1. Ag2InGaTe4 (space group I-4): DFT-HSE06 minimum vertical separation between the two lowest conduction bands near the CBM (HSE06, up to 5 eV) 1.54 eV